DFT results

Formula; Space group; Theory; Density [g/cc]; Energy above the convex hull of competing phases [meV per atom]; Cohesive energy (E_coh) [eV atom⁻¹]; DOS at EF [per eV per atom]
Zr2B; R-3m, No. 166; r²SCAN; 6.28; 32; 6.36; 0.53